First-principles data

G₀W₀@HSE06 predicts that BaLaF5 (space group P4/nmm) has a least direct gap by G0W0 from HSE06 of 10.65 eV and an excess of the least direct gap over the band gap by G0W0 from HSE06 of 0.00 eV.